Task: estimate the r2SCAN+rVV10 result for Ba3GaO (space group Pm-3m, no. 221).
Answer: magnetization M 0.1 μB/atom

Q: What does r²SCAN give for Pt5AlSn (space group P4/mmm)?
A: The Al-site V_zz is -0.53 ×10²¹ V/m², the EFG asymmetry (Al) is 0.00, the absolute value of eQV_zz/h at the aluminum nucleus is 1.87 MHz, the Al NQR frequency ν_NQR (highest line) is 0.562 MHz, the Sn-site V_zz is -7.45 ×10²¹ V/m² and the EFG asymmetry (Sn) is 0.00.

Q: What does HSE06 give for Cu2ZnCdGa2S6 (space group P1) (+2.4% biaxial strain in the (001) plane)?
A: The CBM effective mass is 0.18 m_e.

Q: What does r2SCAN+U give for Ca5Cu2Rh2O12 (space group P1, no. 1)?
A: The avg. Bader charge (Ca) is 1.60 e, the avg. Bader charge (Cu) is 1.10 e, the avg. Bader charge (Rh) is 1.74 e and the avg. Bader charge (O) is -1.14 e.

Task: estimate the HSE06 result for Rb2K2OI2 (space group I4/mmm, no. 139).
Answer: theoretical bandgap energy 2.4 eV

Q: What does PBEsol give for the Nb3IrPt2(101) surface (space group P4/mmm, no. 123) (8.2 Å film)?
A: The vacuum work function is 4.6 eV.

Task: estimate the r2SCAN+rVV10 result for Ta2WS6 (space group C2/m, no. 12).
Answer: absorption cross section per unit volume of a small sphere in water from 400 to 700 nm 15 μm²/μm³ and absorption cross section per unit volume of a small sphere in water from 700 to 1350 nm 5.0 μm²/μm³

Q: What does r²SCAN give for HfZrPt2Cu2In2 (space group P-4m2, no. 115)?
A: The E_form is -0.6 eV/atom.

Q: What does r2SCAN+rVV10 give for C6S4I4 (space group P-1, no. 2)?
A: The hole effective mass along the a axis is 1.1 m_e.

Q: What does r²SCAN give for Zr2N2Te (space group P63/mmc, no. 194)?
A: The single-crystal elastic constant C11 is 231 GPa, the single-crystal elastic constant C12 is 121 GPa, the single-crystal elastic constant C13 is 85.0 GPa, the single-crystal elastic constant C33 is 223 GPa and the single-crystal elastic constant C44 is 73.6 GPa.

Q: What does MACE-MPA-0 (machine-learned potential) give for NbB2 (niobium diboride) (space group R-3m, no. 166)?
A: The E_form is -0.7 eV/atom.
Experiment gives NbB2 (P6/mmm) a formation enthalpy of -60 kcal/mol (298 K).

Q: What does r²SCAN give for MgAu4Zn2Al (space group R-3m)?
A: The bulk modulus B_0 is 119 GPa.